We ran hybrid DFT (HSE06) on Ag$_2$ZnSiS$_2$Te$_2$ (space group C2, No. 5) and found that its lowest zone-centre optic mode frequency (negative when imaginary) is 45.05 cm^-1. When TaRhPt$_2$ (space group Amm2, No. 38) is calculated with DFT (r2SCAN), the occupation n_5d per Ta atom is 3.8, the mean energy of the filled tantalum 5d states measured from the Fermi level is -3.92 eV, the occupation n_4d per Rh atom is 8.3, the mean energy of the filled rhodium 4d states measured from the Fermi level is -3.06 eV, the occupation n_5d per Pt atom is 8.9 and the mean energy of the filled platinum 5d states measured from the Fermi level is -4.37 eV.